crystal	space group	method	remark	result
α-Pt$_{2}$Si	-	GGA-PBEsol	-	unit-cell volume 91.80 Å³; number of formula units Z 2
CSi7	R3	r²SCAN	doubtful: the cells may differ in a second way, such as a distortion that only some of them made, so their differences needn't come from the stated change	unit-cell volume (hexagonal axes) 377.4 Å³; number of formula units Z 3; volume per atom 15.73 Å³
Ir2P3N	P21	r²SCAN	-	unit-cell volume (Z = 2) 167.0 Å³
MoP	I41md	PET-MAD-S 1.6 (machine-learned potential)	-	unit-cell volume (Z = 4) 115.7 Å³
Ba2Pt3CuGa4	P-4m2	r²SCAN	-	unit-cell volume (10 atoms) 209.0 Å³; volume per atom 20.90 Å³
Pb$_{2}$SnCdTe$_{4}$	C2/m	SevenNet-l3i5 (machine-learned potential)	-	unit-cell volume (Z = 2) 527.8 Å³; volume per atom 32.99 Å³
Ti2ScN	P63/mmc	r²SCAN	-	unit-cell volume 120.3 Å³; number of atoms in the cell 8
CoPt$_{2}$Ni$_{2}$	R3m	GGA-PBEsol	-	unit-cell volume (hexagonal axes, 15 atoms) 189.6 Å³
CsNa$_{2}$	P6$_{3}$/mmc	MACE-MPA-0 (machine-learned potential)	-	unit-cell volume (Z = 4) 691.7 Å³; volume per atom 57.64 Å³
Cr$_{11}$Si$_{24}$Te	F222	r²SCANh	-	unit-cell volume (Z = 4) 1729 Å³
PbS$_{2}$	Pnnm	GGA-PBEsol	-	unit-cell volume (6 atoms) 163.9 Å³; volume per atom 27.32 Å³
Y$_{2}$PtSi$_{3}$	P6/mmm	r²SCAN	-	unit-cell volume 234.0 Å³; number of formula units Z 2